Simulation summary

Cu2NiIr (P3m1) by PET-OMat-S (machine-learned potential) -> formation energy 0.07 eV per atom
Ir2TmB (P6_222) by DFT-PBE -> volume 15.6 Å³ per atom
NbYN2I2 (P2_1/m) by r2SCAN+D4 -> volume 25.2 Å³ per atom
LiPH2S2 (C2/m) by r2SCAN+D4 -> density 1.74 g/cm³, energy above competing phases 18 meV/atom